{"formula": "NiSnSb2S6", "sg": "C2/m", "xc": "PET-OMat, harmonic, on a structure that the potential relaxed and DFT didn't", "upper-to-lower edge frequency ratio of the lowest phonon band gap (machine-learning potential, 1 if no gap)": 1, "vibrational zero-point energy calculated with a machine learning force field [meV/atom]": 31.4, "vibrational entropy at 298 K from a machine-learning potential [J/(mol K)]": 353}
{"formula": "Sr2LaGaS5", "sg": "Pnma", "xc": "PET-MAD, harmonic, on a structure that the potential relaxed and DFT didn't", "upper-to-lower edge frequency ratio of the lowest phonon band gap (machine-learning potential, 1 if no gap)": 1.35, "vibrational zero-point energy calculated with a machine learning force field [meV/atom]": 31.5, "vibrational entropy at 298 K from a machine-learning potential [J/(mol K)]": 320.4}